{"compound": "Mo5Si3C", "space_group": "P63/mcm", "method": "PBE", "cell volume [Å³]": 241.9, "number of atoms in the cell": 18, "volume per atom [Å³]": 13.44}
{"compound": "LiMg2H5", "space_group": "Cmcm", "method": "r²SCAN", "unit cell volume [Å³]": 345.6, "number of formula units Z": 4, "volume per atom [Å³]": 10.80}
{"compound": "PuS", "space_group": "R-3m", "method": "r²SCAN", "conventional cell volume (hexagonal axes, 6 atoms) [Å³]": 133.1, "volume per atom [Å³]": 22.18}
{"compound": "CoAg3Au2Sn8", "space_group": "Pm", "method": "PBEsol", "cell volume [Å³]": 312.1, "number of atoms in the cell": 14, "volume per atom [Å³]": 22.29}
{"compound": "CaMg2Si2", "space_group": "I4/mmm", "method": "r²SCAN", "cell volume V (10 atoms) [Å³]": 213.6, "volume per atom [Å³]": 21.36}
{"compound": "TaNb3", "space_group": "Fm-3m", "method": "PET-OMAD-S (machine-learned potential)", "cell volume [Å³]": 281.4, "number of formula units Z": 4}
{"compound": "Cu3SnTe4", "space_group": "I-42m", "method": "LDA", "unit cell volume [Å³]": 426.0, "number of formula units Z": 2}
{"compound": "LiNbIrAl", "space_group": "P4/nmm", "method": "PBEsol", "cell volume V (8 atoms) [Å³]": 118.1}
{"compound": "Pb2RuSnO6", "space_group": "P4/mmm", "method": "SevenNet-l3i5 (machine-learned potential)", "unit cell volume (10 atoms) [Å³]": 133.7, "volume per atom [Å³]": 13.37}
{"compound": "YHfZr7Al3", "space_group": "P21/m", "method": "r²SCAN", "unit-cell volume (24 atoms) [Å³]": 516.7}
{"compound": "Li3OCl", "space_group": "Pm-3m", "method": "LDA", "cell volume V (5 atoms) [Å³]": 53.76}
{"compound": "Zr2Nb3MoN6", "space_group": "Amm2", "method": "PET-OMAD-S (machine-learned potential)", "unit cell volume [Å³]": 257.5, "number of atoms in the cell": 24}
{"compound": "rocksalt CaO", "space_group": "Fm-3m", "method": "PBE", "cell volume V (Z = 4) [Å³]": 112.7, "volume per atom [Å³]": 14.09}
{"compound": "ScNbCo2", "space_group": "P4/mmm", "method": "PBEsol", "volume of the conventional unit cell (4 atoms) [Å³]": 57.63, "volume per atom [Å³]": 14.41}
{"compound": "wurtzite AlP", "method": "r²SCAN", "unit cell volume (4 atoms) [Å³]": 82.25}
{"compound": "HfZr3N4", "space_group": "C2/m", "method": "vdW-DF2", "unit cell volume [Å³]": 203.8, "number of formula units Z": 2}
{"compound": "Cs3Na(CO3)2", "space_group": "P-3m1", "method": "r²SCAN", "unit cell volume [Å³]": 222.2, "number of atoms in the cell": 12, "volume per atom [Å³]": 18.52}
{"compound": "PbGe24Si11O72", "space_group": "P222", "method": "r²SCAN", "unit cell volume (108 atoms) [Å³]": 1639}
{"compound": "rhombohedral LaGaO3", "space_group": "R-3c", "method": "LDA", "volume of the unit cell (hexagonal axes) [Å³]": 341.6, "number of formula units Z": 6}
{"compound": "La3Rh4Sn4", "space_group": "Immm", "method": "r²SCAN", "conventional cell volume [Å³]": 492.6, "number of formula units Z": 2}
{"compound": "orthorhombic AgNbO3", "space_group": "Pbcm", "method": "SCAN", "unit cell volume [Å³]": 487.2, "number of formula units Z": 8, "volume per atom [Å³]": 12.18}
{"compound": "Hf2MnB2", "space_group": "P4/mbm", "method": "SevenNet-l3i5 (machine-learned potential)", "unit cell volume [Å³]": 125.1, "number of atoms in the cell": 10, "volume per atom [Å³]": 12.51}
{"compound": "RbNpCuS3", "space_group": "Cmcm", "method": "MACE-MPA-0 (machine-learned potential)", "cell volume V (Z = 4) [Å³]": 614.3, "volume per atom [Å³]": 25.59}
{"compound": "Sc2InN3", "space_group": "Pmmm", "method": "PBEsol", "unit cell volume (Z = 2) [Å³]": 140.2}
{"compound": "MnNi4", "space_group": "I4/m", "method": "PBEsol", "conventional cell volume [Å³]": 107.8, "number of formula units Z": 2}
{"compound": "La2AlInO6", "space_group": "R-3", "method": "SevenNet-0 (machine-learned potential)", "conventional cell volume (hexagonal axes) [Å³]": 383.9, "number of atoms in the cell": 30}
{"compound": "Sm2Cu2Tl", "space_group": "P4/mbm", "method": "r²SCAN", "unit-cell volume (10 atoms) [Å³]": 222.1, "volume per atom [Å³]": 22.21}
{"compound": "Ce4Pt3AuIn2", "space_group": "Amm2", "method": "r²SCAN", "volume of the conventional unit cell (20 atoms) [Å³]": 467.4}
{"compound": "Na2BeSiO4", "space_group": "I-4", "method": "HSE06", "unit cell volume [Å³]": 169.0, "number of atoms in the cell": 16, "volume per atom [Å³]": 10.56}
{"compound": "Cr2GeVSe6", "space_group": "R3", "method": "r²SCAN", "unit cell volume (hexagonal axes) [Å³]": 623.4, "number of atoms in the cell": 30}
{"compound": "Ti4RuPd", "space_group": "P4/mmm", "method": "PBEsol", "cell volume V [Å³]": 90.66, "number of atoms in the cell": 6}
{"compound": "InGa3S4", "space_group": "Cmce", "method": "r2SCAN+rVV10", "unit cell volume [Å³]": 1458, "number of atoms in the cell": 64}